Simulation summary

ZnPbO2 (space group P4mm); DFT-LDA; cell volume: 62.06 Å³; number of formula units Z: 1
Ca2Co (space group I4/mmm); r2SCAN meta-GGA; cell volume: 168.0 Å³; number of atoms in the cell: 6
Na2HgPb (space group P63/mmc); r2SCAN meta-GGA; cell volume: 229.5 Å³; number of atoms in the cell: 8
Sc3AlO (space group Pmmm); DFT (PBEsol); cell volume: 83.57 Å³; number of formula units Z: 1
Ca3H2I4 (space group I4/mmm); r2SCAN meta-GGA; cell volume (Z = 2): 704.0 Å³
Pb3Se2Te (space group P21/m); MACE-MPA-0 (machine-learned potential); cell volume (12 atoms): 383.2 Å³; volume per atom: 31.93 Å³
Na2BrI (space group P4/mmm); DFT (PBEsol); cell volume: 118.1 Å³; number of formula units Z: 1
titanium orthosilicate (TiSiO4) (space group C2); rigid-ion Morse (force field); cell volume (24 atoms): 480.2 Å³; volume per atom: 20.01 Å³
Sc4NiRh2Ag (space group R-3m); r2SCAN meta-GGA; cell volume (hexagonal axes, 24 atoms): 411.6 Å³; volume per atom: 17.15 Å³
C11H9F2NO3 (space group P21); r²SCAN+rVV10; cell volume: 491.9 Å³; number of atoms in the cell: 52
monoclinic bismuth manganite (space group C2/c); revPBE+D3; cell volume: 487.2 Å³; number of atoms in the cell: 40
Nb2Ni (space group I4/mcm); r2SCAN meta-GGA; cell volume: 186.9 Å³; number of formula units Z: 4